Simulation summary

ThAuN (space group R-3m, No. 166) by r2SCAN+D4 => unit cell volume (hexagonal axes) 371.0 Å³, number of formula units Z 6